Task: estimate the r2SCAN with HSE06 band edges result for a-Al₂O₃ with a Pt overlayer (remark: a learned potential made the glass; doubtful).
Answer: hole Schottky barrier 2.88 eV

Task: estimate the r2SCAN with hybrid band edges result for a-Hf₀.₅Si₀.₅O₁.₇₁N₀.₁₉/GaN (remark: a learned potential made the glass).
Answer: valence band offset (VBO, hole barrier) 0.695 eV